Calculated properties

formula, space group, method, result
PdAuGa, P6̄2m, r2SCAN meta-GGA, "lightness in the CIE L*a*b* color space 83; CIELAB red-green coordinate a* -2; yellowness (b*) 0.00; CIE 1976 a,b chroma 2"
CaRhGa₂, Pnma, r2SCAN meta-GGA, "lightness in the CIE L*a*b* color space 77; CIELAB red-green coordinate a* 2; yellowness (b*) 4; CIE 1976 a,b chroma 4"
SmPdIn, P-62m, r2SCAN meta-GGA, lightness in the CIE L*a*b* color space 76; CIELAB red-green coordinate a* -4
Ti₂MnCu, Fm3̄m, r2SCAN meta-GGA, "lightness in the CIE L*a*b* color space 76; CIELAB red-green coordinate a* 4; yellowness (b*) -2; CIE 1976 a,b chroma 4"
YTi₂Pt₂In₃, Amm2, r2SCAN meta-GGA, "lightness in the CIE L*a*b* color space 81; CIELAB red-green coordinate a* -2; yellowness (b*) 4; CIE 1976 a,b chroma 4"
La3YSc3Se8, R-3m, r2SCAN+rVV10, "lightness in the CIE L*a*b* color space 38; CIELAB red-green coordinate a* 13; yellowness (b*) -15; CIE 1976 a,b chroma 20"
ordered Zr₀.₅Ti₀.₅Co, P4/mmm, r2SCAN meta-GGA, "lightness in the CIE L*a*b* color space 75; CIELAB red-green coordinate a* 1; yellowness (b*) -3; CIE 1976 a,b chroma 4"
Ag4Zn3In, Immm, r2SCAN meta-GGA, "lightness in the CIE L*a*b* color space 90; CIELAB red-green coordinate a* -1; yellowness (b*) -1; CIE 1976 a,b chroma 1"
AgAu₂, Immm, r2SCAN meta-GGA, "lightness in the CIE L*a*b* color space 91; yellowness (b*) 36; CIE 1976 a,b chroma 36"
Ca₃AuAl₃, C2/m, r2SCAN meta-GGA, "lightness in the CIE L*a*b* color space 81; CIELAB red-green coordinate a* 0.00; yellowness (b*) 9; CIE 1976 a,b chroma 9"
CaMgZn, P2₁/c, r2SCAN meta-GGA, "lightness in the CIE L*a*b* color space 90; CIELAB red-green coordinate a* -1; yellowness (b*) 6; CIE 1976 a,b chroma 6"
Ag₅GaAl₂, Pbam, r2SCAN meta-GGA, "lightness in the CIE L*a*b* color space 88; CIELAB red-green coordinate a* 0.00; yellowness (b*) 0.00; CIE 1976 a,b chroma 0.00"